- Ni2RuPt (I-4m2, no. 119): DFT-r2SCAN volume of the unit cell 100.2 Å³, number of atoms in the cell 8
- Hg4SSeTe2 (R3m): Stillinger-Weber (force field) cell volume (hexagonal axes) 718.0 Å³, number of formula units Z 3
- Ti5W4Ir (P4/mmm, no. 123): DFT (LDA) volume of the unit cell 149.9 Å³, number of formula units Z 1
- BaCdS2 (R-3m, no. 166): DFT-PBEsol cell volume (hexagonal axes) 450.8 Å³, number of formula units Z 3, volume per atom 37.56 Å³
- KCu(CN)2 (C2/m, no. 12): DFT-r2SCAN unit cell volume (Z = 2) 248.2 Å³
- Nb2CN (P4/mmm): DFT-PBE cell volume V 44.10 Å³, number of atoms in the cell 4, volume per atom 11.02 Å³
- LuCo3 (R-3m, no. 166): BEEF-vdW cell volume (hexagonal axes, 36 atoms) 516.2 Å³, volume per atom 14.34 Å³
- Fe4Co3Pt (Cmmm, no. 65): EAM (force field) volume of the conventional unit cell (Z = 2) 183.0 Å³
- Ge11Si (P3m1, no. 156): DFT-PBEsol conventional cell volume 270.5 Å³, number of formula units Z 1
- Hg2Mg3ZnS6 (Cm): DFT-PBEsol volume of the conventional unit cell 549.1 Å³, number of atoms in the cell 24
- B2 rhodium aluminide: DFT (LDA) cell volume V 25.76 Å³, number of formula units Z 1
- Sr3CaZn8 (R3m): DFT-r2SCAN unit cell volume (hexagonal axes) 779.4 Å³, number of formula units Z 3, volume per atom 21.65 Å³